compound	symmetry	method	result
Sn3Pd3Mg2	P6_3/mcm	r2SCAN	bare Drude plasma energy 5.25 eV; smallest principal Drude plasma energy ħω_p 5.00 eV; lowest-energy plasmon 13.02 eV; negative of the ratio of the real to the imaginary part of the permittivity at 633 nm 0.38; solar absorptance at zero transmittance 31 %; visible light transmittance of a 10 nm film 20 %
Zn4PtIrLa2	Amm2	r2SCAN	bare Drude plasma energy 3.90 eV; smallest principal Drude plasma energy ħω_p 3.06 eV; lowest-energy plasmon 12.93 eV; solar absorptance at zero transmittance 44 %; visible light transmittance of a 10 nm film 24 %; hyperbolic bandwidth 0.00 eV
Ta4Nb5Ru	P4/mmm	r2SCAN	bare Drude plasma energy 6.60 eV; smallest principal Drude plasma energy ħω_p 4.41 eV; lowest-energy plasmon 21.61 eV; negative of the ratio of the real to the imaginary part of the permittivity at 633 nm 0.39; solar absorptance at zero transmittance 33 %; visible light transmittance of a 10 nm film 23 %
CaPdAgGe2	I-4m2	r2SCAN	bare Drude plasma energy 5.49 eV; smallest principal Drude plasma energy ħω_p 4.90 eV; lowest-energy plasmon 13.62 eV; negative of the ratio of the real to the imaginary part of the permittivity at 633 nm 0.40; solar absorptance at zero transmittance 41 %; visible light transmittance of a 10 nm film 49 %
Sc4CSe2	Cmmm	r2SCAN	bare Drude plasma energy 2.99 eV; smallest principal Drude plasma energy ħω_p 2.14 eV; lowest-energy plasmon 17.07 eV; solar absorptance at zero transmittance 59 %; visible light transmittance of a 10 nm film 54 %; hyperbolic bandwidth 0.00 eV
In3IrK	Pm-3m	r2SCAN	bare Drude plasma energy 2.79 eV; lowest-energy plasmon 10.61 eV; solar absorptance at zero transmittance 60 %; visible light transmittance of a 10 nm film 25 %; average interband ε₂ between 800 and 2500 nm 1.8
Ga10NiLa3	Pmmm	r2SCAN	bare Drude plasma energy 3.34 eV; smallest principal Drude plasma energy ħω_p 2.00 eV; lowest-energy plasmon 13.81 eV; solar absorptance at zero transmittance 43 %; visible light transmittance of a 10 nm film 20 %; hyperbolic bandwidth 0.00 eV
RhBi2	C2/m	r2SCAN+rVV10	bare Drude plasma energy 4.35 eV; smallest principal Drude plasma energy ħω_p 3.75 eV; lowest-energy plasmon 16.83 eV; solar absorptance at zero transmittance 41 %; visible light transmittance of a 10 nm film 19 %; hyperbolic bandwidth 0.00 eV
MnCo2Ge	Fm-3m	r2SCAN	bare Drude plasma energy 4.89 eV; solar absorptance at zero transmittance 50 %; visible light transmittance of a 10 nm film 27 %; average interband ε₂ between 800 and 2500 nm 11
Ba2Pt6AlGe	C2/m	r2SCAN	bare Drude plasma energy 2.89 eV; smallest principal Drude plasma energy ħω_p 2.06 eV; lowest-energy plasmon 11.55 eV; solar absorptance at zero transmittance 47 %; visible light transmittance of a 10 nm film 23 %; hyperbolic bandwidth 0.00 eV
Rh5SnSi	P4/mmm	r2SCAN	bare Drude plasma energy 4.58 eV; smallest principal Drude plasma energy ħω_p 4.52 eV; lowest-energy plasmon 17.29 eV; negative of the ratio of the real to the imaginary part of the permittivity at 633 nm 0.29; solar absorptance at zero transmittance 34 %; visible light transmittance of a 10 nm film 21 %
L21 GaNbCo2	-	r2SCAN	bare Drude plasma energy 3.10 eV; lowest-energy plasmon 17.21 eV; solar absorptance at zero transmittance 49 %; visible light transmittance of a 10 nm film 11 %; average interband ε₂ between 800 and 2500 nm 12
InMg2	Immm	r2SCAN	bare Drude plasma energy 8.08 eV; smallest principal Drude plasma energy ħω_p 7.79 eV; lowest-energy plasmon 11.39 eV; negative of the ratio of the real to the imaginary part of the permittivity at 633 nm 1.4; solar absorptance at zero transmittance 16 %; visible light transmittance of a 10 nm film 14 %
In3ZnY4	P4/mmm	r2SCAN	bare Drude plasma energy 3.11 eV; smallest principal Drude plasma energy ħω_p 2.51 eV; lowest-energy plasmon 12.55 eV; negative of the ratio of the real to the imaginary part of the permittivity at 633 nm 0.06; solar absorptance at zero transmittance 42 %; visible light transmittance of a 10 nm film 19 %
AuCa2Ge2	C2/m	r2SCAN	bare Drude plasma energy 3.21 eV; smallest principal Drude plasma energy ħω_p 2.15 eV; lowest-energy plasmon 13.19 eV; solar absorptance at zero transmittance 55 %; visible light transmittance of a 10 nm film 27 %; hyperbolic bandwidth 0.12 eV
Ti3Rh2Au3	P-62m	r2SCAN	bare Drude plasma energy 2.74 eV; smallest principal Drude plasma energy ħω_p 2.63 eV; lowest-energy plasmon 11.03 eV; solar absorptance at zero transmittance 42 %; visible light transmittance of a 10 nm film 21 %; hyperbolic bandwidth 0.00 eV
Dy5S7	C2/m	r2SCAN	bare Drude plasma energy 2.21 eV; smallest principal Drude plasma energy ħω_p 0.98 eV; lowest-energy plasmon 1.26 eV; extent of the optically clear region above the plasmon energy 0.22 eV; solar absorptance at zero transmittance 77 %; visible light transmittance of a 10 nm film 88 %
Sr2ZnIn	P4/mmm	r2SCAN	bare Drude plasma energy 3.67 eV; smallest principal Drude plasma energy ħω_p 2.93 eV; lowest-energy plasmon 10.10 eV; negative of the ratio of the real to the imaginary part of the permittivity at 633 nm 0.56; solar absorptance at zero transmittance 33 %; visible light transmittance of a 10 nm film 37 %
TmFe2B2	I4/mmm	r2SCAN	bare Drude plasma energy 4.26 eV; smallest principal Drude plasma energy ħω_p 3.97 eV; lowest-energy plasmon 19.36 eV; solar absorptance at zero transmittance 44 %; visible light transmittance of a 10 nm film 21 %; hyperbolic bandwidth 0.00 eV
Al3GaPt2Sc2	Cm	r2SCAN	bare Drude plasma energy 4.03 eV; smallest principal Drude plasma energy ħω_p 3.02 eV; lowest-energy plasmon 15.94 eV; negative of the ratio of the real to the imaginary part of the permittivity at 633 nm 0.14; solar absorptance at zero transmittance 44 %; visible light transmittance of a 10 nm film 25 %
Ga2Au2ZrHf	P-6m2	r2SCAN	bare Drude plasma energy 2.24 eV; smallest principal Drude plasma energy ħω_p 1.90 eV; lowest-energy plasmon 14.05 eV; solar absorptance at zero transmittance 48 %; visible light transmittance of a 10 nm film 17 %; hyperbolic bandwidth 0.00 eV
Ba10As4O3	I4/mmm	r2SCAN+rVV10	bare Drude plasma energy 2.19 eV; smallest principal Drude plasma energy ħω_p 1.16 eV; lowest-energy plasmon 1.25 eV; extent of the optically clear region above the plasmon energy 0.00 eV; solar absorptance at zero transmittance 68 %; visible light transmittance of a 10 nm film 61 %
AuPd6Ba2Ge	C2/m	r2SCAN	bare Drude plasma energy 3.19 eV; smallest principal Drude plasma energy ħω_p 2.71 eV; solar absorptance at zero transmittance 49 %; visible light transmittance of a 10 nm film 25 %; hyperbolic bandwidth 0.00 eV; average interband ε₂ between 800 and 2500 nm 19
Sr3Si4	Immm	r2SCAN	bare Drude plasma energy 3.13 eV; smallest principal Drude plasma energy ħω_p 2.13 eV; lowest-energy plasmon 12.73 eV; solar absorptance at zero transmittance 58 %; visible light transmittance of a 10 nm film 56 %; hyperbolic bandwidth 0.00 eV